Simulation summary

cubic Ca3CoO6 (space group Fm-3m) by MACE-MPA-0 (machine-learned potential) => lowest optical phonon at the zone centre (negative if imaginary) -200.4 cm⁻¹
orthorhombic BeZnTe2 (space group Pmc2_1) by r2SCAN+D3(BJ)-ATM => hole mass (harmonic mean over directions) 0.355 m_e
trigonal Pd2InTe3 (space group P-3m1) by r2SCAN+rVV10 => states at the Fermi level 0.39 per eV per atom
monoclinic Mn2TaSe6 (space group C2/m) by r2SCAN+rVV10 => exfoliation energy 22.2 meV/Å²
triclinic C22H18CuN2O18Yb2 (space group P-1) by r2SCAN+rVV10 => formation energy -0.83 eV per atom
monoclinic RbK3Na2Cl6 (space group C2/m) by hybrid DFT (HSE06) => calculated band gap 6.38 eV
orthorhombic Ca2BiO2(AsO4) (space group Cmc2_1) by r2SCAN+rVV10 => magnetic moment 0.00 μB per atom
triclinic Gd2MgCrO6 (space group P-1) by hybrid DFT (HSE06) => calculated least direct gap 2.58 eV
FeCo2Pt5 (space group Pbam) by DFT (r2SCAN) => resistivity times mean free path along worst axis 17.6 ×10⁻¹⁶ Ω m², spin polarisation of current 48 %
spinel CdSc2S4 by r2SCAN+rVV10 => magnetic moment 0.00 μB per atom
rhombohedral lead(IV) sulfide (PbS2) (space group R-3m) by rVV10 => calculated band gap 0.00 eV
La2Te2S (space group Cmc21), electrons by r2SCAN+SOC => Seebeck coefficient at 300 K (doping 1e+18 per cm³) -439 μV/K, Seebeck coefficient at 300 K (doping 1e+19 per cm³) -246 μV/K, Seebeck coefficient at 300 K (doping 1e+20 per cm³) -89 μV/K, Seebeck coefficient at 300 K (doping 1e+21 per cm³) -16 μV/K
rhombohedral YAg3Te3 (space group R-3) by r2SCAN+SOC => undoped Seebeck coefficient with scattering by density of states (600 K) 676 μV/K, undoped Seebeck coefficient with scattering by density of states (900 K) 519 μV/K
monoclinic Cu8O7 (space group Cm), at 300 K by DFT (r2SCAN) => frequency below which heat is carried (50%) 56 cm-1, frequency below which heat is carried (90%) 123 cm-1
Zr3NiIrAuAl3 (space group P-6) by DFT (r2SCAN) => electrons per atom (filled shells, Zr 4d) 3.0, band centre from the Fermi level (filled shells, Zr 4d) -2.67 eV, electrons per atom (filled shells, Ni 3d) 8.9, band centre from the Fermi level (filled shells, Ni 3d) -2.43 eV, electrons per atom (filled shells, Ir 5d) 7.9, band centre from the Fermi level (filled shells, Ir 5d) -3.53 eV
cubic CuAl (space group Pm-3m), +2.4% biaxial strain in the (001) plane, other dimensions held by hybrid DFT (HSE06) => lowest optical phonon at the zone centre (negative if imaginary) 215.8 cm⁻¹
orthorhombic TiSn5O12 (space group Cmmm), temperature: 300 by Boltzmann equation in PET-MAD, on a structure that the potential relaxed and DFT didn't => mean lattice thermal conductivity at 300 K by the Boltzmann equation in a learned potential 22.35 W/(m K), lattice thermal conductivity in its best direction at 300 K by the Boltzmann equation in a learned potential 26.88 W/(m K), lattice thermal conductivity in its worst direction at 300 K by the Boltzmann equation in a learned potential 19.35 W/(m K), ratio of the best direction's lattice thermal conductivity to the worst's at 300 K by the Boltzmann equation in a learned potential 1.39, mean lattice thermal conductivity with one isotope of each element at 300 K by the Boltzmann equation in a learned potential 23.05 W/(m K), mean width of the phonons, as a share of their frequency, at 300 K by the Boltzmann equation in a learned potential 1.10 %
trigonal NbMo5 (space group P-3m1) by DFT (r2SCAN) => lattice constant a 4.488 Å, lattice constant c 5.492 Å, density 9.926 g/cm³, mean distance to the nearest neighbour 2.736 Å
monoclinic Ca3Au2In4 (space group C2/m) by DFT (r2SCAN) => calculated band gap 0.00 eV
GaTe on MoSTe by HSE06 with r2SCAN's spin-orbit shift => calculated lower sheet's gap 1.490 eV, calculated upper sheet's gap 2.105 eV
cubic Ni4Sn5Ge3 (space group P-43m), +1.6% uniaxial strain along [001] by DFT (LDA) => energy relative to the unstrained cell 1.773 meV/atom, uniaxial stress, positive in tension 2.088 GPa
trigonal NbVS3 (space group P-3c1) by r2SCAN+rVV10 => density 4.57 g/cm³, energy above competing phases 20 meV/atom, cohesive energy 5.54 eV/atom
monoclinic NaCaBe2(BO3)2F (space group Cc) by DFT (r2SCAN) => powder d 0.35 pm/V, largest d with pump and harmonic polarised alike 0.67 pm/V, Miller ratio 0.092 pm/V
YNi3/GaN(000-1) contact by DFT (r2SCAN) => interface energy 1.02 J/m²
rhombohedral Co3Se8 (space group R-3) by DFT (r2SCAN) => mean Bader basin volume (Co) 10.7 Å³, mean Bader basin volume (Se) 20.9 Å³
monoclinic NpAsSe (space group P2_1/m) by DFT (r2SCAN) => elastic constant (C11) 122 GPa, elastic constant (C12) 51.5 GPa, elastic constant (C13) 31.6 GPa, elastic constant (C22) 139 GPa, elastic constant (C23) 39.0 GPa, elastic constant (C33) 117 GPa
BaIr2In9 (space group P6/mmm) by DFT (r2SCAN) => electron phonon coupling lambda 0.23, three lowest branches share of lambda 21 %, superconducting temperature 0.00 K, superconducting temperature anisotropic 0.00 K, Sommerfeld coefficient with phonon enhancement 5.5 mJ/(K² mol of formula units), states of both spins at Fermi level 0.16 per eV per atom
cubic Ga8SbAs7 (space group F-43m) by r2SCAN+rVV10 => magnetic moment 0.00 μB per atom
tetragonal Pd6AgAu (space group P4/mmm) by r2SCAN+SOC => magnetic anisotropy energy 0.0008 meV per magnetic atom, spin magnetisation 0.13 T
orthorhombic silicon disulfide by r2SCAN+rVV10 shifted to the HSE06 gap => onset of direct absorption at 1 per μm 4.59 eV, calculated onset above band gap 0.74 eV, onset of direct absorption at 10 per μm 5.16 eV, direct absorption at 589 nm 0.00 per μm, efficiency of an ideal solar cell 0.5 μm thick by direct absorption 0.0 %
orthorhombic Ba2ZnAs2 (space group Cmc2_1) by r2SCAN+rVV10 => rms displacement at 298 K (As, a) 0.093 Å, rms displacement at 298 K (As, b) 0.117 Å, rms displacement at 298 K (As, c) 0.112 Å
tetragonal NiCu4 (space group I4/m), on the lattice of TiCu4 by hybrid DFT (HSE06) => lowest optical phonon at the zone centre (negative if imaginary) 126.6 cm⁻¹